TlI-type SnS, n-type conduction; HSE06 + SOC; (S²σ/τ)_max at T = 300 K: 11 ×10¹⁰ W/(m K² s); (S²σ/τ)_max at T = 600 K: 41 ×10¹⁰ W/(m K² s); (S²σ/τ)_max at T = 900 K: 82 ×10¹⁰ W/(m K² s)
CsCuThSe3 (No. 63); r²SCAN+rVV10; shortest Cu–Se distance: 2.45 Å; shortest Th–Se distance: 2.88 Å; shortest Cs–Se distance: 3.58 Å